Crystal, Symmetry, Method, Result
Cs₃KS₂, P4̄m2, vdW-DF, cell volume 258.2 Å³; number of atoms in the cell 6
Tl₂Hg₃S₄, P1, r2SCAN+rVV10, cell volume (9 atoms) 235.9 Å³